Computed values

CrCoPt2 (#123) by r2SCAN meta-GGA => rms displacement of Cr along c at 298 K 0.060 Å, 298 K rms displacement ⟨u_⊥c²⟩^(1/2) of chromium atoms 0.070 Å, rms displacement of Co along c at 298 K 0.064 Å, 298 K rms displacement ⟨u_⊥c²⟩^(1/2) of cobalt atoms 0.070 Å, rms displacement of Pt along c at 298 K 0.067 Å, 298 K rms displacement ⟨u_⊥c²⟩^(1/2) of platinum atoms 0.057 Å
TlGeS2 (Pnma) by r2SCAN+rVV10 => r.m.s. amplitude of vibration of thallium parallel to the a axis at 298 K 0.165 Å, rms displacement of Tl along the b axis at 298 K 0.232 Å, rms displacement of Tl along c at 298 K 0.166 Å, r.m.s. amplitude of vibration of germanium parallel to the a axis at 298 K 0.124 Å, rms displacement of Ge along the b axis at 298 K 0.114 Å, rms displacement of Ge along c at 298 K 0.126 Å
Zr2Sb (#139) by r2SCAN meta-GGA => rms displacement of Zr along c at 298 K 0.070 Å, 298 K rms displacement ⟨u_⊥c²⟩^(1/2) of zirconium atoms 0.097 Å, rms displacement of Sb along c at 298 K 0.067 Å, 298 K rms displacement ⟨u_⊥c²⟩^(1/2) of antimony atoms 0.084 Å
CH3KN2O (#61) by r2SCAN+rVV10 => r.m.s. amplitude of vibration of oxygen parallel to the a axis at 298 K 0.122 Å, rms displacement of O along the b axis at 298 K 0.172 Å, rms displacement of O along c at 298 K 0.135 Å, r.m.s. amplitude of vibration of nitrogen parallel to the a axis at 298 K 0.145 Å, rms displacement of N along the b axis at 298 K 0.155 Å, rms displacement of N along c at 298 K 0.136 Å
Cu2NiMn3O8 (#166) by r2SCAN+U => rms displacement of O along c at 298 K 0.074 Å, 298 K rms displacement ⟨u_⊥c²⟩^(1/2) of oxygen atoms 0.077 Å
NiSb2F12 (P-1) by r2SCAN+U+rVV10 => r.m.s. amplitude of vibration of fluorine parallel to the a axis at 298 K 0.126 Å, rms displacement of F along the b axis at 298 K 0.122 Å, rms displacement of F along c at 298 K 0.128 Å
MgScInS4 (Imma) by r2SCAN meta-GGA => r.m.s. amplitude of vibration of indium parallel to the a axis at 298 K 0.095 Å, rms displacement of In along the b axis at 298 K 0.091 Å, rms displacement of In along c at 298 K 0.093 Å, r.m.s. amplitude of vibration of sulfur parallel to the a axis at 298 K 0.095 Å, rms displacement of S along the b axis at 298 K 0.093 Å, rms displacement of S along c at 298 K 0.095 Å
K2Hf3OF12 (#166) by r2SCAN meta-GGA => rms displacement of F along c at 298 K 0.107 Å, 298 K rms displacement ⟨u_⊥c²⟩^(1/2) of fluorine atoms 0.101 Å
Na2AgSb (#63) by r2SCAN+rVV10 => r.m.s. amplitude of vibration of antimony parallel to the a axis at 298 K 0.124 Å, rms displacement of Sb along the b axis at 298 K 0.107 Å, rms displacement of Sb along c at 298 K 0.115 Å
PdAlCrO6 (#102) by r2SCAN meta-GGA => rms displacement of O along c at 298 K 0.058 Å, 298 K rms displacement ⟨u_⊥c²⟩^(1/2) of oxygen atoms 0.068 Å
C10H6CoN6NaO8 (P-1) by r2SCAN+rVV10 => r.m.s. amplitude of vibration of carbon parallel to the a axis at 298 K 0.139 Å, rms displacement of C along the b axis at 298 K 0.141 Å, rms displacement of C along c at 298 K 0.132 Å, r.m.s. amplitude of vibration of oxygen parallel to the a axis at 298 K 0.159 Å, rms displacement of O along the b axis at 298 K 0.164 Å, rms displacement of O along c at 298 K 0.144 Å
K3Ta3Si2O13 (#189) by r2SCAN meta-GGA => rms displacement of K along c at 298 K 0.113 Å, 298 K rms displacement ⟨u_⊥c²⟩^(1/2) of potassium atoms 0.124 Å, rms displacement of Ta along c at 298 K 0.079 Å, 298 K rms displacement ⟨u_⊥c²⟩^(1/2) of tantalum atoms 0.058 Å, rms displacement of Si along c at 298 K 0.064 Å, 298 K rms displacement ⟨u_⊥c²⟩^(1/2) of silicon atoms 0.059 Å
BaFe2(P2O7)F2 (#59) by r2SCAN+U => r.m.s. amplitude of vibration of barium parallel to the a axis at 298 K 0.079 Å, rms displacement of Ba along the b axis at 298 K 0.098 Å, rms displacement of Ba along c at 298 K 0.109 Å, r.m.s. amplitude of vibration of iron parallel to the a axis at 298 K 0.082 Å, rms displacement of Fe along the b axis at 298 K 0.091 Å, rms displacement of Fe along c at 298 K 0.086 Å
Sm2O2(CN2) (#164) by r2SCAN meta-GGA => rms displacement of N along c at 298 K 0.079 Å, 298 K rms displacement ⟨u_⊥c²⟩^(1/2) of nitrogen atoms 0.113 Å
Mg2HgZnSe4 (#121) by r2SCAN+rVV10 => rms displacement of Se along c at 298 K 0.116 Å, 298 K rms displacement ⟨u_⊥c²⟩^(1/2) of selenium atoms 0.117 Å
La3MnGaSe7 (#173) by r2SCAN+rVV10 => rms displacement of La along c at 298 K 0.108 Å, 298 K rms displacement ⟨u_⊥c²⟩^(1/2) of lanthanum atoms 0.095 Å, rms displacement of Mn along c at 298 K 0.107 Å, 298 K rms displacement ⟨u_⊥c²⟩^(1/2) of manganese atoms 0.109 Å, rms displacement of Ga along c at 298 K 0.088 Å, 298 K rms displacement ⟨u_⊥c²⟩^(1/2) of gallium atoms 0.105 Å
Ruddlesden-Popper Sr3Mn2O7 by r2SCAN+U => rms displacement of Sr along c at 298 K 0.064 Å, 298 K rms displacement ⟨u_⊥c²⟩^(1/2) of strontium atoms 0.070 Å, rms displacement of Mn along c at 298 K 0.053 Å, 298 K rms displacement ⟨u_⊥c²⟩^(1/2) of manganese atoms 0.050 Å, rms displacement of O along c at 298 K 0.078 Å, 298 K rms displacement ⟨u_⊥c²⟩^(1/2) of oxygen atoms 0.078 Å
chalcopyrite BeSnN2 by r2SCAN meta-GGA => rms displacement of Be along c at 298 K 0.075 Å, 298 K rms displacement ⟨u_⊥c²⟩^(1/2) of beryllium atoms 0.072 Å, rms displacement of Sn along c at 298 K 0.059 Å, 298 K rms displacement ⟨u_⊥c²⟩^(1/2) of tin atoms 0.059 Å, rms displacement of N along c at 298 K 0.066 Å, 298 K rms displacement ⟨u_⊥c²⟩^(1/2) of nitrogen atoms 0.065 Å
La4Ga2O9 cuspidine by r2SCAN meta-GGA => r.m.s. amplitude of vibration of oxygen parallel to the a axis at 298 K 0.097 Å, rms displacement of O along the b axis at 298 K 0.093 Å, rms displacement of O along c at 298 K 0.102 Å
monazite-type plutonium(III) phosphate by r2SCAN meta-GGA => r.m.s. amplitude of vibration of plutonium parallel to the a axis at 298 K 0.068 Å, rms displacement of Pu along the b axis at 298 K 0.067 Å, rms displacement of Pu along c at 298 K 0.068 Å, r.m.s. amplitude of vibration of phosphorus parallel to the a axis at 298 K 0.062 Å, rms displacement of P along the b axis at 298 K 0.066 Å, rms displacement of P along c at 298 K 0.065 Å
α-samarium(III) sulfide by r2SCAN meta-GGA => r.m.s. amplitude of vibration of samarium parallel to the a axis at 298 K 0.084 Å, rms displacement of Sm along the b axis at 298 K 0.073 Å, rms displacement of Sm along c at 298 K 0.084 Å, r.m.s. amplitude of vibration of sulfur parallel to the a axis at 298 K 0.085 Å, rms displacement of S along the b axis at 298 K 0.083 Å, rms displacement of S along c at 298 K 0.085 Å
MnOSe (#62) by r2SCAN+rVV10 => r.m.s. amplitude of vibration of manganese parallel to the a axis at 298 K 0.069 Å, rms displacement of Mn along the b axis at 298 K 0.074 Å, rms displacement of Mn along c at 298 K 0.110 Å, r.m.s. amplitude of vibration of oxygen parallel to the a axis at 298 K 0.081 Å, rms displacement of O along the b axis at 298 K 0.086 Å, rms displacement of O along c at 298 K 0.111 Å
Y3MnInS7 (#173) by r2SCAN meta-GGA => rms displacement of S along c at 298 K 0.094 Å, 298 K rms displacement ⟨u_⊥c²⟩^(1/2) of sulfur atoms 0.095 Å
Ba2Bi2Si4O13 (C2/c) by r2SCAN meta-GGA => r.m.s. amplitude of vibration of silicon parallel to the a axis at 298 K 0.079 Å, rms displacement of Si along the b axis at 298 K 0.075 Å, rms displacement of Si along c at 298 K 0.074 Å, r.m.s. amplitude of vibration of oxygen parallel to the a axis at 298 K 0.114 Å, rms displacement of O along the b axis at 298 K 0.102 Å, rms displacement of O along c at 298 K 0.095 Å
CuScOS (#129) by r2SCAN meta-GGA => rms displacement of Cu along c at 298 K 0.172 Å, 298 K rms displacement ⟨u_⊥c²⟩^(1/2) of copper atoms 0.131 Å, rms displacement of Sc along c at 298 K 0.086 Å, 298 K rms displacement ⟨u_⊥c²⟩^(1/2) of scandium atoms 0.085 Å, rms displacement of O along c at 298 K 0.095 Å, 298 K rms displacement ⟨u_⊥c²⟩^(1/2) of oxygen atoms 0.076 Å
LaCr(PO4)2 (#147) by r2SCAN+U => rms displacement of O along c at 298 K 0.094 Å, 298 K rms displacement ⟨u_⊥c²⟩^(1/2) of oxygen atoms 0.093 Å
LiNbO3-type FeScO3 (#161) by r2SCAN+U => rms displacement of Fe along c at 298 K 0.066 Å, 298 K rms displacement ⟨u_⊥c²⟩^(1/2) of iron atoms 0.064 Å, rms displacement of Sc along c at 298 K 0.066 Å, 298 K rms displacement ⟨u_⊥c²⟩^(1/2) of scandium atoms 0.065 Å, rms displacement of O along c at 298 K 0.075 Å, 298 K rms displacement ⟨u_⊥c²⟩^(1/2) of oxygen atoms 0.070 Å
Ba5Ho8Zn4O21 (I4/m) by r2SCAN meta-GGA => rms displacement of O along c at 298 K 0.082 Å, 298 K rms displacement ⟨u_⊥c²⟩^(1/2) of oxygen atoms 0.083 Å
InSbS4 (#74) by r2SCAN meta-GGA => r.m.s. amplitude of vibration of sulfur parallel to the a axis at 298 K 0.099 Å, rms displacement of S along the b axis at 298 K 0.105 Å, rms displacement of S along c at 298 K 0.102 Å
GeAsTe3 (#11) by r2SCAN+rVV10 => r.m.s. amplitude of vibration of tellurium parallel to the a axis at 298 K 0.121 Å, rms displacement of Te along the b axis at 298 K 0.111 Å, rms displacement of Te along c at 298 K 0.115 Å
TlAs2O6 (#162) by r2SCAN meta-GGA => rms displacement of Tl along c at 298 K 0.108 Å, 298 K rms displacement ⟨u_⊥c²⟩^(1/2) of thallium atoms 0.120 Å, rms displacement of As along c at 298 K 0.081 Å, 298 K rms displacement ⟨u_⊥c²⟩^(1/2) of arsenic atoms 0.059 Å, rms displacement of O along c at 298 K 0.091 Å, 298 K rms displacement ⟨u_⊥c²⟩^(1/2) of oxygen atoms 0.076 Å
aluminum monotelluride (AlTe) (#12) by r2SCAN+rVV10 => r.m.s. amplitude of vibration of aluminum parallel to the a axis at 298 K 0.137 Å, rms displacement of Al along the b axis at 298 K 0.122 Å, rms displacement of Al along c at 298 K 0.131 Å, r.m.s. amplitude of vibration of tellurium parallel to the a axis at 298 K 0.138 Å, rms displacement of Te along the b axis at 298 K 0.113 Å, rms displacement of Te along c at 298 K 0.128 Å